DFT results

Cs2Ni2PuS4 (C2/m, monoclinic); r2SCAN; energy above the convex hull 39 meV atom⁻¹; crystal binding energy relative to isolated atoms 4.14 eV/atom; electronic density of states at the Fermi level N(E_F) 0.34 per eV per atom; Sommerfeld constant without mass enhancement 7.11 mJ/(mol K²); density 5.58 g/cm³; spin-orbit-corrected formation energy per atom -1.279 eV/atom
Au4In2Si (P2_1/m, monoclinic); r2SCAN; energy above the convex hull 78 meV atom⁻¹; crystal binding energy relative to isolated atoms 3.40 eV/atom; electronic density of states at the Fermi level N(E_F) 0.31 per eV per atom; Sommerfeld constant without mass enhancement 5.11 mJ/(mol K²); density 11.97 g/cm³; spin-orbit-corrected formation energy per atom -0.094 eV/atom
Cu6CoF12 (P-1, triclinic); r²SCAN+U; energy above the convex hull 63 meV atom⁻¹; electronic density of states at the Fermi level N(E_F) 0.33 per eV per atom; Sommerfeld constant without mass enhancement 14.6 mJ/(mol K²); density 5.01 g/cm³
full-Heusler Rh2MnSn; r2SCAN; energy above the convex hull 0.0 meV atom⁻¹; crystal binding energy relative to isolated atoms 4.94 eV/atom; electronic density of states at the Fermi level N(E_F) 0.29 per eV per atom; Sommerfeld constant without mass enhancement 2.72 mJ/(mol K²); density 10.31 g/cm³; spin-orbit-corrected formation energy per atom -0.592 eV/atom
YNbNi (Pmmn, orthorhombic); r2SCAN; energy above the convex hull 87 meV atom⁻¹; crystal binding energy relative to isolated atoms 5.23 eV/atom; electronic density of states at the Fermi level N(E_F) 0.73 per eV per atom; Sommerfeld constant without mass enhancement 5.16 mJ/(mol K²); density 6.86 g/cm³
Sc2MgPt3 (P4/mmm, tetragonal); r2SCAN; energy above the convex hull 10 meV atom⁻¹; crystal binding energy relative to isolated atoms 5.66 eV/atom; electronic density of states at the Fermi level N(E_F) 0.43 per eV per atom; Sommerfeld constant without mass enhancement 6.12 mJ/(mol K²); density 11.36 g/cm³; spin-orbit-corrected formation energy per atom -1.153 eV/atom
FePdPtZn (I-4m2, tetragonal); r2SCAN; energy above the convex hull 44 meV atom⁻¹; crystal binding energy relative to isolated atoms 4.40 eV/atom; electronic density of states at the Fermi level N(E_F) 0.33 per eV per atom; Sommerfeld constant without mass enhancement 3.08 mJ/(mol K²); density 12.54 g/cm³; spin-orbit-corrected formation energy per atom -0.411 eV/atom
La8CuMn7O24 (Pm-3m, cubic); r²SCAN+U; energy above the convex hull 41 meV atom⁻¹; electronic density of states at the Fermi level N(E_F) 0.08 per eV per atom; Sommerfeld constant without mass enhancement 7.6 mJ/(mol K²); density 6.83 g/cm³